[r2SCAN] KCu(HSeO₃)₂Cl in P2/c, monoclinic: energy above the ground-state hull = 0.0 meV per atom, E_coh per atom = 3.60 eV/atom, theoretical density = 3.45 g/cm^3
[r2SCAN+U] Ba₂CuMgV₂F₁₄ in C2/c, monoclinic: energy above the ground-state hull = 26 meV per atom, theoretical density = 4.61 g/cm^3
[r2SCAN] LiCuGeF₆ in P3̄1c, trigonal: energy above the ground-state hull = 87 meV per atom, E_coh per atom = 4.06 eV/atom, theoretical density = 4.20 g/cm^3
[r2SCAN+rVV10] C₃₀H₃₀CoN₄O₁₀ in P1̄, triclinic: energy above the ground-state hull = 310 meV per atom, E_coh per atom = 4.91 eV/atom, theoretical density = 1.61 g/cm^3
[r2SCAN] RbBaSiO₃(OH) in P2₁, monoclinic: energy above the ground-state hull = 26 meV per atom, E_coh per atom = 5.20 eV/atom, theoretical density = 4.14 g/cm^3
[r2SCAN] Li₂Sr₈B₂₀O₃₆(B₂O₅)(OH)₂ in P1̄, triclinic: energy above the ground-state hull = 0.0 meV per atom, E_coh per atom = 6.43 eV/atom, theoretical density = 3.42 g/cm^3
[r2SCAN] LaPN₂ in C2/c, monoclinic: energy above the ground-state hull = 203 meV per atom, E_coh per atom = 5.39 eV/atom, theoretical density = 4.69 g/cm^3
[r2SCAN] Na₂UTiO₆ in R3, rhombohedral: energy above the ground-state hull = 27 meV per atom, E_coh per atom = 5.89 eV/atom, theoretical density = 5.31 g/cm^3, DFT+SOC formation energy = -2.978 eV/atom
[r2SCAN+U] K₂MnP₄O₁₂ in Cc, monoclinic: energy above the ground-state hull = 0.0 meV per atom, theoretical density = 2.78 g/cm^3
[r2SCAN] BaZrWN4 in P21/m: energy above the ground-state hull = 52 meV per atom, E_coh per atom = 6.12 eV/atom, theoretical density = 6.51 g/cm^3, DFT+SOC formation energy = -1.136 eV/atom
[r2SCAN] BaSrZr₂O₆ in P4/mmm, tetragonal: energy above the ground-state hull = 25 meV per atom, E_coh per atom = 6.79 eV/atom, theoretical density = 5.74 g/cm^3
[r2SCAN+rVV10] RbInI₄ in R3c, rhombohedral: energy above the ground-state hull = 0.0 meV per atom, E_coh per atom = 2.57 eV/atom, theoretical density = 4.31 g/cm^3, DFT+SOC formation energy = -1.006 eV/atom
[r2SCAN] Cs₃AgSi₄ in Pmmn, orthorhombic: energy above the ground-state hull = 0.0 meV per atom, E_coh per atom = 3.09 eV/atom, theoretical density = 3.60 g/cm^3
[r2SCAN+rVV10] FrSbCl4 in C2/m: energy above the ground-state hull = 11 meV per atom, theoretical density = 4.33 g/cm^3, DFT+SOC formation energy = -1.545 eV/atom
[r2SCAN+rVV10] Tl₂Pm₂US₆ in C2/m, monoclinic (remark: 4f levels left out): energy above the ground-state hull = 57 meV per atom, theoretical density = 5.84 g/cm^3, net non-4f magnetic moment = 0.00 μB per formula unit
[r2SCAN] Mg2CdO2(SO4) in P-1: energy above the ground-state hull = 44 meV per atom, E_coh per atom = 4.52 eV/atom, theoretical density = 4.02 g/cm^3
[r2SCAN+rVV10] Cu₂MoSe₄ in I4̄2m, tetragonal: energy above the ground-state hull = 37 meV per atom, E_coh per atom = 3.98 eV/atom, theoretical density = 5.51 g/cm^3
[r2SCAN] Cu3MnS4 in P-43m: energy above the ground-state hull = 38 meV per atom, E_coh per atom = 3.80 eV/atom, theoretical density = 3.94 g/cm^3
[r2SCAN+rVV10] WP₄O₁₃ in P1̄, triclinic: energy above the ground-state hull = 75 meV per atom, E_coh per atom = 5.48 eV/atom, theoretical density = 3.78 g/cm^3, DFT+SOC formation energy = -2.165 eV/atom
[r2SCAN+rVV10] C₁₆H₁₂O₉ in P1̄, triclinic: energy above the ground-state hull = 159 meV per atom, E_coh per atom = 5.31 eV/atom, theoretical density = 1.60 g/cm^3
[r2SCAN] RbCuF4 in P21/c: energy above the ground-state hull = 41 meV per atom, E_coh per atom = 3.52 eV/atom, theoretical density = 4.10 g/cm^3
[r2SCAN+rVV10] Sc7GaI12 in R-3: energy above the ground-state hull = 0.0 meV per atom, E_coh per atom = 3.77 eV/atom, theoretical density = 4.91 g/cm^3, DFT+SOC formation energy = -1.252 eV/atom
[r2SCAN+rVV10] CdGaBr5 in C2/c: energy above the ground-state hull = 73 meV per atom, E_coh per atom = 2.59 eV/atom, theoretical density = 4.26 g/cm^3
[r2SCAN+U+rVV10] potassium hexachlorotungstate(V) (KWCl₆) in C2/c, monoclinic: energy above the ground-state hull = 0.0 meV per atom, theoretical density = 3.31 g/cm^3